DFT results

When C26H22N4O10Zn2 in P-1 is calculated with r²SCAN+rVV10, the unit-cell volume is 617.0 Å³ and the number of formula units Z is 1.

We ran r²SCAN on Ag5CrF8 in Pnnm and found that its unit-cell volume (28 atoms) is 404.9 Å³.

We ran PBEsol on C2SiZr in R3m, rhombohedral and found that its unit-cell volume (hexagonal axes) is 157.9 Å³, its number of atoms in the cell is 12 and its volume per atom is 13.16 Å³.

We ran r²SCAN on CuHfZr in Fmmm, orthorhombic and found that its unit-cell volume (24 atoms) is 449.3 Å³.

We ran PBE on Ta2CoB2 in Immm and found that its unit-cell volume is 110.8 Å³ and its number of atoms in the cell is 10.

When Pt4PdAu in P2/m is calculated with optB88-vdW, the unit-cell volume is 96.58 Å³ and the number of atoms in the cell is 6.

When BaO6PtS in P312, trigonal is calculated with r²SCAN+D3(BJ), the unit-cell volume is 120.5 Å³ and the number of formula units Z is 1.

When La4ScPd15 in P4/mmm is calculated with r²SCAN, the unit-cell volume is 359.2 Å³, the number of formula units Z is 1 and the volume per atom is 17.96 Å³.

We ran r²SCAN on rock-salt TeZn in Fm-3m, cubic and found that its unit-cell volume (8 atoms) is 188.0 Å³.

We ran r²SCAN on cubic BaO3Sn and found that its unit-cell volume is 70.72 Å³ and its number of atoms in the cell is 5.

When Ag5Al4Co in P4/mmm, tetragonal is calculated with PBEsol, the unit-cell volume is 155.3 Å³ and the number of formula units Z is 1.

When alpha-Zr in P63/mmc is calculated with PET-OMat-S (machine-learned potential), the unit-cell volume (2 atoms) is 46.80 Å³ and the volume per atom is 23.40 Å³.

When C2NbV in Imma, orthorhombic is calculated with r²SCAN, the unit-cell volume is 325.6 Å³ and the number of atoms in the cell is 32.

We ran HSE06 on F6MnPbZn in P312, trigonal and found that its unit-cell volume is 137.3 Å³ and its number of atoms in the cell is 9.

When Ba3O9Ta2Zn in P-3m1, trigonal is calculated with r²SCANh, the unit-cell volume (Z = 1) is 204.9 Å³.

When AsCuNb6P in P-6, hexagonal is calculated with PET-MAD-S 1.6 (machine-learned potential), the unit-cell volume is 148.1 Å³ and the number of formula units Z is 1.